r2SCAN+rVV10 predicts that tetragonal LiAg2SbSe4 [No. 82] has an energy above hull of 41 meV/atom, a cohesive energy of 3.07 eV/atom, a density of 5.24 g/cm³ and a formation energy with spin-orbit coupling of -0.369 eV/atom.

r2SCAN meta-GGA gives defect chalcopyrite CdGa2S4 [I-4] an energy above hull of 0.0 meV/atom, a cohesive energy of 3.50 eV/atom and a density of 3.95 g/cm³. Measurements on CdGa2S4 (I-4) find a density of 4.03 g/cm³ (defect chalcopyrite).